First-principles data

| Crystal | Space group | Case | Method | Remark | Result |
|---|---|---|---|---|---|
| Mg5Rh6Sb | Immm | - | r2SCAN meta-GGA | - | formation energy -0.60 eV/atom |
| La-Ag-Al compound La2Ag7Al3 | P2/m, No. 10 | - | r2SCAN meta-GGA | - | 5d orbital population per La atom (occupied states) 2.3; lanthanum 5d band centre (filled states only, Fermi level at zero) -2.12 eV; 4f orbital population per La atom (occupied states) 0.1; lanthanum 4f band centre (filled states only, Fermi level at zero) -2.16 eV; 4d orbital population per Ag atom (occupied states) 9.8; silver 4d band centre (filled states only, Fermi level at zero) -5.24 eV |
| Zr4Se5S | C2/m, No. 12 | - | r2SCAN meta-GGA | - | plasma energy 2.61 eV; rms Fermi velocity ⟨v_F²⟩^(1/2) 4.91 ×10⁵ m/s; product of resistivity and mean free path 37.9 ×10⁻¹⁶ Ω m²; lowest Drude plasma frequency 0.94 eV; largest principal plasma frequency 3.77 eV; product of resistivity and electron mean free path along the most favourable axis 19.3 ×10⁻¹⁶ Ω m² |
| AgZnInTe3 (silver zinc indium telluride) | Cm, No. 8 | In on the Zn site (In_{Zn}), in the growth regime where the defect forms most readily | r2SCAN+rVV10 with HSE06 band edges | - | midgap formation energy 0.30 eV |
| MnFe4N5 (manganese iron nitride) | I4/m, No. 87 | - | r2SCAN+DMFT at 600 K, paramagnetic | - | DMFT spectral gap in the paramagnetic state 0.0 eV |
| Ca3La3B5O15 | P63mc, No. 186 | - | r2SCAN meta-GGA | - | effective hole mass parallel to the ab plane 1.6 m0; effective hole mass along the crystallographic c axis 2.5 m0 |
| CaLa2MoO6 (calcium lanthanum molybdenum oxide) | P21/c, No. 14 | - | r2SCAN+U shifted to the HSE06 gap | - | refractive index at 589 nm in a direction 7° from the a axis 2.23; b-axis refractive index at 589 nm 2.28; refractive index at 589 nm nearly normal to the ab plane 2.32 |
| Zr-Nb-Zn compound Zr4NbZn5 | P4/mmm, No. 123 | (110) surface, thickness t = 9.5 Å | HSE06 hybrid DFT | doubtful: it includes the strain energy of another functional's geometry | specific surface energy 1.76 J m-2 |
| Zn4SeS3 | R3m | interstitial H | HSE06 hybrid DFT | - | (-1/+1) defect level above the top of the valence band 1.78 eV; (-1/+1) defect level below the bottom of the conduction band 0.94 eV |
| RhPt2 | Immm | - | r2SCAN meta-GGA | - | site-averaged Rh spin moment (incl. induced contributions) 1.1 μ_B; site-averaged Pt spin moment (incl. induced contributions) 0.43 μ_B |
| Rb3AcNp2S6 | C2/m | - | r2SCAN+rVV10 | - | shortest Np–S bond length 2.85 Å; shortest Ac–S bond length 2.98 Å; shortest Rb–S bond length 3.29 Å |
| BaGeOF4 | Pbcm, No. 57 | - | r2SCAN meta-GGA | - | c_v at 298 K 0.469 J/g·K |
| Cu2TlAsCl6 | R-3, No. 148 | - | r2SCAN+rVV10 | - | shortest Cu–Cl bond length 2.21 Å; shortest As–Cl bond length 2.52 Å; shortest Tl–Cl bond length 3.11 Å |
| Sr-Sc-Zn compound Sr3ScZn4 | P4/mmm, No. 123 | - | r2SCAN meta-GGA | - | DOS at E_F 0.63 per eV per atom |
| Sr4ScMoO8 (strontium scandium molybdenum oxide) | P2/m, No. 10 | - | HSE06 hybrid DFT | - | computed band gap 1.07 eV |
| VRhPt | Cmcm | - | r2SCAN meta-GGA | - | V_zz at the V nucleus 0.39 ×10²¹ V/m²; (V_xx − V_yy)/V_zz at the V site 0.04; V quadrupolar coupling constant C_Q (absolute value) 0.491 MHz; highest ν_NQR(V) 0.105 MHz; V_zz at the Rh nucleus -1.76 ×10²¹ V/m² |
| PdPaF6 (palladium protactinium fluoride) | P-1, No. 2 | - | r2SCAN+rVV10 shifted to the HSE06 gap | - | computed energy difference ΔE (absorption onset minus band gap) 0.08 eV; direct optical absorption onset E_onset at 10 μm⁻¹ 2.55 eV; α_direct at λ = 589 nm 1.4 per μm; ideal PCE at 0.5 μm absorber thickness (direct transitions only) 18.9 % |
| Mn3SiS2F6 | C2, No. 5 | - | r2SCAN+U | - | C46 3.5 GPa |
| BaCuP (barium copper phosphide) | P63/mmc, No. 194 | - | r2SCAN meta-GGA | - | V_zz at the Cu nucleus 13.0 ×10²¹ V/m²; (V_xx − V_yy)/V_zz at the Cu site 0.00; Cu quadrupolar coupling constant C_Q (absolute value) 69.4 MHz; highest ν_NQR(Cu) 34.7 MHz; V_zz at the P nucleus -2.60 ×10²¹ V/m²; (V_xx − V_yy)/V_zz at the P site 0.00 |
| C2/m As2Te3(201)/F-43m InAs(110) heterojunction | - | - | r2SCAN+rVV10 with HSE06 band edges | - | hole barrier from As2Te3 into InAs -0.20 eV; electron barrier from InAs into As2Te3 0.18 eV |
| Cu2NiTi3P6O24 | P1, No. 1 | - | r2SCAN+U | - | shortest P–O bond length 1.48 Å; shortest Ti–O bond length 1.85 Å; shortest Cu–O bond length 1.97 Å; shortest Ni–O bond length 1.97 Å |
| Ca3SnTe4 (calcium tin telluride) | P4/mmm, No. 123 | - | r2SCAN meta-GGA | - | K_0 41 GPa |
| In5S5Br | Pmn21 | - | r2SCAN meta-GGA | - | maximum polar-mode LO frequency ω_LO 332 1/cm |
| GaCdSbSe | R3m, No. 160 | Se-site vacancy (V_{Se}) | DD-RSH-CAM | - | (0/+2) defect level above the top of the valence band 0.36 eV; (0/+2) defect level below the bottom of the conduction band 0.78 eV |
| Sr5CaAl2O8F2 | Fmm2 | electrons | HSE06+SOC | - | Seebeck coefficient α for a doping density of 1e+18/cm³ at 600 K -467 μV/K; Seebeck coefficient α for a doping density of 1e+19/cm³ at 600 K -272 μV/K; Seebeck coefficient α for a doping density of 1e+20/cm³ at 600 K -105 μV/K |
| SrCaSn | F-43m | - | DFT (PBEsol) | - | Voigt–Reuss–Hill shear modulus 17.70 GPa; Young's modulus (Voigt–Reuss–Hill average) 44.26 GPa; C11 60.14 GPa; C12 14.23 GPa; C44 14.86 GPa |
| Ta-Nb-W-Co compound Ta3NbW2Co2 | Pmm2, No. 25 | fixed Ta3NbW2Ru2 cell | r2SCAN meta-GGA | - | N(E) within ~0.2 eV of E_F 0.716 states/eV per atom; spin polarisation near the Fermi level 45.37 %; largest atomic spin magnetic moment 1.625 μ_B |
| YPd2Al | P63/mmc | Cd substituting for Al, 1 in 8 | r2SCAN+rVV10 | - | substitution energy E_sub 0.87 eV |
| Cd6SbO8 | Fm-3m | - | r2SCAN meta-GGA | - | mass density 7.24 g/cm³; ΔE vs. competing phases 15 meV per atom; energy of cohesion 3.40 eV/atom; total density of states (TDOS) at E_F 0.07 per eV per atom |
| W3TeO12 | P1, No. 1 | - | r2SCAN meta-GGA | - | K_0 64 GPa |
| MnLaNP | P4/nmm, No. 129 | (001) plane strained biaxially by +3% | r2SCAN meta-GGA | - | N(E) within ~0.2 eV of E_F 0.166 states/eV per atom; spin polarisation near the Fermi level 17.53 %; largest atomic spin magnetic moment 1.991 μ_B |
| GaPS2TeSe | P1, No. 1 | fixed AlPS2TeSe cell | r2SCAN meta-GGA | - | minimum optical phonon frequency ω_min at the Γ point (imaginary modes negative) 59.89 1/cm; average high-frequency dielectric constant 6.406; polarization-averaged long-wavelength refractive index 2.531 |